Computed values

the protactinium hydride Pa₄H₁₅ [#220] was studied in r2SCAN meta-GGA, where its magnetisation equals 0.34 T and its spin polarisation at Fermi level equals 100 %.
Within r2SCAN meta-GGA, the titanium manganese aluminum germanide Ti₃MnAl₃Ge₂ [#189] is found to have a plasma frequency of 1.54 eV, a rms Fermi velocity of 2.03 ×10⁵ m/s, a resistivity times mean free path of 47.0 ×10⁻¹⁶ Ω m², a lowest plasma frequency of 1.52 eV, a highest plasma frequency of 1.58 eV and a resistivity times mean free path along best axis of 45.7 ×10⁻¹⁶ Ω m².
Within HSE06 hybrid DFT, the magnesium zinc cadmium telluride MgZn₂CdTe₄ [#6] is found to have a lowest optical phonon at the zone centre (negative if imaginary) of 39.72 cm⁻¹.
the gold tantalum sulfide AuTa₂S₆ [#12] was studied in r2SCAN+rVV10, where its wavelength (dip in reflectance) equals 700 nm and its reflectance (dip in reflectance) equals 25 %.